First-principles data

monoclinic Co4Zr2HfAs4 (space group Pm, No. 6) was studied in DFT (r2SCAN), where its resistivity times mean free path along worst axis equals 203 ×10⁻¹⁶ Ω m².
monoclinic Zn5Cu4Si (space group C2/m, No. 12) was studied in DFT (r2SCAN), where its interband ε2 (3 eV) equals 12 and its interband ε2 (5 eV) equals 5.7.
Within r2SCAN+rVV10, orthorhombic K2HAt (space group Pnma, No. 62) is found to have a volume of 32.4 Å³ per atom.
Within DD-RSH-CAM, interstitial O in PbAs2O6 (space group P-31m) is found to have a transition level above valence band (+1/0) of 0.98 eV, a transition level below conduction band (+1/0) of 3.98 eV, a transition level above valence band (0/-1) of 2.76 eV, a transition level below conduction band (0/-1) of 2.20 eV, a transition level above valence band (-1/-2) of 3.26 eV and a transition level below conduction band (-1/-2) of 1.69 eV.
I4/mmm Ba4As2O(001) on Fm-3m SrO(100) was studied in r2SCAN+rVV10, where its work of separation equals 0.526 J/m², its shortest distance across equals 2.71 Å and its interface dipole equals 0.762 eV.
P-type carriers in hexagonal AgF (silver fluoride) (space group P63/mmc, No. 194) was studied in r2SCAN + spin-orbit coupling (remark: The undoped crystal's own electrons and holes change the coefficient by 10 μV/K or more up to 10¹⁹ per cm³ at 300 K, up to 10²⁰ at 600 K and up to 10²¹ at 900 K, and the second set's often at heavier doping and lower temperature too. Those values, of which some even have their sign reversed, hang on the gap, and on giving electrons and holes the same relaxation time. r2SCAN usually makes a gap too narrow. HSE06 gives these bands a gap of 1.43 eV), where its Seebeck coefficient at 600 K (doping 1e+18 per cm³) equals -99 μV/K, its Seebeck coefficient at 600 K (doping 1e+19 per cm³) equals -85 μV/K, its Seebeck coefficient at 600 K (doping 1e+20 per cm³) equals 116 μV/K and its Seebeck coefficient at 600 K (doping 1e+21 per cm³) equals 245 μV/K.
In the lab, CdO (Fm-3m) shows a formation enthalpy of -61.7 kcal/mol (monteponite, 298 K). rock salt cadmium oxide was studied in DFT (PBEsol), where its energy of formation equals -1.08 eV per atom.
A S self-interstitial (S(i)) in orthorhombic ZnCdS2 (space group Pmc21, No. 26) (in the growth limit that most favours this defect) was studied in r2SCAN with HSE06 band edges, where its formation energy with Fermi level at valence band top (charge +3) equals 1.50 eV, its formation energy with Fermi level at valence band top (charge +2) equals 0.99 eV, its formation energy with Fermi level at valence band top (charge +1) equals 0.82 eV, its formation energy with Fermi level at valence band top (charge 0) equals 1.35 eV and its formation energy with Fermi level at valence band top (charge -2) equals 6.67 eV.
Within hybrid DFT (HSE06), the (110) surface of Sr(NO3)2 (space group Pa-3) (ending in half a plane of O over NO2, from the bulk band edges) is found to have a surface electron affinity of 3.29 eV.
Within DFT (r2SCAN), tetragonal Sc2SiSe (space group P4/mmm, No. 123) is found to have a field gradient Vzz (Si) of -0.60 ×10²¹ V/m², a field gradient's asymmetry (Si) of 0.00, a field gradient Vzz (Se) of -3.27 ×10²¹ V/m² and a field gradient's asymmetry (Se) of 0.00.
Within r2SCAN+rVV10, rhombohedral BiLa5As4 (space group R-3m, No. 166) (remark: metallic, and in good metals electrons carry most of the heat) is found to have a bulk over shear modulus of 1.69, a longitudinal sound speed of 4.30 km/s, a transverse sound speed of 2.47 km/s, a mean sound speed of 2.75 km/s, a Debye temperature of 261 K and a minimum lattice thermal conductivity of 0.52 W/(m K).
Within DFT (r2SCAN), orthorhombic Pt5Co4Fe (space group Pmmm, No. 47) is found to have a states at Fermi level with spin-orbit coupling of 0.66 per eV per atom and a cohesive energy with spin-orbit coupling of 5.06 eV/atom.
La3NiGa3 (space group C2/m) was studied in DFT (r2SCAN), where its states at the Fermi level per eV per atom of its element (La 5d) equals 0.81, its states at the Fermi level per eV per atom of its element (La 4f) equals 0.087, its states at the Fermi level per eV per atom of its element (Ni 3d) equals 0.53, its states at the Fermi level per eV per atom of its element (Ga 4s) equals 0.029 and its states at the Fermi level per eV per atom of its element (Ga 4p) equals 0.58.
cubic AlZnCuTi (space group F-43m, No. 216) was studied in hybrid DFT (HSE06), where its bulk modulus equals 124 GPa.
monoclinic Lu2Ti2O7 (lutetium titanate) (space group C2/m, No. 12) was studied in HSE06+BSE (remark: doubtful), where its binding energy of the lowest direct exciton equals 1.086 eV, its energy of the lowest bright exciton equals 4.596 eV and its refractive index at 589 nm with excitons equals 2.080.
Within rev-vdW-DF2, rhombohedral GaS (gallium(II) sulfide) (space group R3m, No. 160) is found to have a barrier to sliding of 1.22 meV/Å² and a barrier to sliding, at the harder gap if there are two of 1.22 meV/Å².